Simulation summary

crystal & space group & theory & γ$_{el}$ [mJ/(mol K²)] \\
\hline
CoZrGe & P4/nmm, No. 129 & PBEsol+DMFT & 8.901 \\